Calculated properties

DFT-r2SCAN predicts that orthorhombic TaHf3C4 (space group Cmmm) has a (ρλ)_max (worst transport axis) of 14.7 ×10⁻¹⁶ Ω m².
DFT-r2SCAN gives orthorhombic Zr4GeC2 (space group Cmcm) a (ρλ)_max (worst transport axis) of 25.9 ×10⁻¹⁶ Ω m².
DFT-r2SCAN gives tetragonal Sn2Ni2La (space group P4/nmm) a (ρλ)_max (worst transport axis) of 18.7 ×10⁻¹⁶ Ω m².
DFT-r2SCAN predicts that orthorhombic FeZr3Ge2 (space group Pnma) has a (ρλ)_max (worst transport axis) of 45.4 ×10⁻¹⁶ Ω m².
DFT-r2SCAN predicts that rhombohedral AlGa2Pd4Sr (space group R-3m) has a (ρλ)_max (worst transport axis) of 27.1 ×10⁻¹⁶ Ω m².
DFT-r2SCAN predicts that tetragonal Ni7MgSb2 (space group I4/mmm) has a (ρλ)_max (worst transport axis) of 13.1 ×10⁻¹⁶ Ω m² and a transport spin polarization of 10 %.
DFT-r2SCAN predicts that tetragonal SnInCd2Pd2Li2 (space group P-4m2) has a (ρλ)_max (worst transport axis) of 13.7 ×10⁻¹⁶ Ω m².
DFT-r2SCAN predicts that monoclinic Sc6CP2Se3 (space group C2/m) has a (ρλ)_max (worst transport axis) of 30.5 ×10⁻¹⁶ Ω m².
DFT-r2SCAN predicts that Ti3Co5B2 (space group P4/mbm) has a (ρλ)_max (worst transport axis) of 88.7 ×10⁻¹⁶ Ω m².
DFT-r2SCAN gives orthorhombic IrNiPu (space group Imma) a (ρλ)_max (worst transport axis) of 16.4 ×10⁻¹⁶ Ω m² and a transport spin polarization of -27 %.
DFT-r2SCAN predicts that monoclinic Ga2ZnAg8 (space group C2/m) has a (ρλ)_max (worst transport axis) of 13.3 ×10⁻¹⁶ Ω m².
DFT-r2SCAN predicts that La2Pd4AlSi3 (space group P-4m2) has a (ρλ)_max (worst transport axis) of 39.8 ×10⁻¹⁶ Ω m².
DFT-r2SCAN gives orthorhombic Ga2PdMgLa (space group Imm2) a (ρλ)_max (worst transport axis) of 17.0 ×10⁻¹⁶ Ω m².
DFT-r2SCAN gives Sc2Mg2Ni (space group I4/mmm) a (ρλ)_max (worst transport axis) of 32.5 ×10⁻¹⁶ Ω m².
DFT-r2SCAN predicts that hexagonal IrRhHf (space group P6_3/mmc) has a (ρλ)_max (worst transport axis) of 17.6 ×10⁻¹⁶ Ω m².
DFT-r2SCAN predicts that LuRu3B2 (space group P6/mmm) has a (ρλ)_max (worst transport axis) of 13.5 ×10⁻¹⁶ Ω m².
DFT-r2SCAN predicts that rhombohedral Zn15Ag2Zr2 (space group R-3m) has a (ρλ)_max (worst transport axis) of 20.6 ×10⁻¹⁶ Ω m².
DFT-r2SCAN predicts that orthorhombic FeMnHf (space group Imma) has a (ρλ)_max (worst transport axis) of 15.7 ×10⁻¹⁶ Ω m² and a transport spin polarization of 45 %.
r2SCAN+rVV10 predicts that LaCu2Sb2O4Se2 (space group I4/mmm) has a (ρλ)_max (worst transport axis) of 414 ×10⁻¹⁶ Ω m².
DFT-r2SCAN gives monoclinic MoTaTi (space group Cm) a (ρλ)_max (worst transport axis) of 10.8 ×10⁻¹⁶ Ω m².
DFT-r2SCAN predicts that orthorhombic Hf4GeN2 (space group Cmcm) has a (ρλ)_max (worst transport axis) of 29.6 ×10⁻¹⁶ Ω m².
DFT-r2SCAN gives tetragonal InZr2ScN (space group P4/mmm) a (ρλ)_max (worst transport axis) of 20.0 ×10⁻¹⁶ Ω m².
DFT-r2SCAN gives ZrAu6Ga (space group C2/m) a (ρλ)_max (worst transport axis) of 41.8 ×10⁻¹⁶ Ω m².
DFT-r2SCAN predicts that NiAs-type MoN (space group P63/mmc) has a (ρλ)_max (worst transport axis) of 8.38 ×10⁻¹⁶ Ω m².
r2SCAN+rVV10 predicts that rhombohedral MnAgTe3 (space group R-3) has a (ρλ)_max (worst transport axis) of 26.6 ×10⁻¹⁶ Ω m² and a transport spin polarization of 27 %.
DFT-r2SCAN predicts that tetragonal ordered BaPd2In0.5Ga1.5 (space group P-4m2) has a (ρλ)_max (worst transport axis) of 31.1 ×10⁻¹⁶ Ω m².
DFT-r2SCAN predicts that tetragonal Ca2Rh5B2Bi (space group P4/mbm) has a (ρλ)_max (worst transport axis) of 29.1 ×10⁻¹⁶ Ω m².
DFT-r2SCAN predicts that ZrTi5Ru4 (space group P4/mmm) has a (ρλ)_max (worst transport axis) of 36.4 ×10⁻¹⁶ Ω m².
DFT-r2SCAN gives tetragonal Zn4Sc5Y (space group P4/mmm) a (ρλ)_max (worst transport axis) of 24.9 ×10⁻¹⁶ Ω m².
DFT-r2SCAN predicts that tetragonal CoFeGd2Si2 (space group P-4m2) has a (ρλ)_max (worst transport axis) of 25.6 ×10⁻¹⁶ Ω m² and a transport spin polarization of 24 %.
DFT-r2SCAN gives tetragonal Zr5Hf2Sc (space group I4/mmm) a (ρλ)_max (worst transport axis) of 8.30 ×10⁻¹⁶ Ω m².
DFT-r2SCAN predicts that monoclinic SnPd8Mn2 (space group C2/m) has a (ρλ)_max (worst transport axis) of 23.2 ×10⁻¹⁶ Ω m².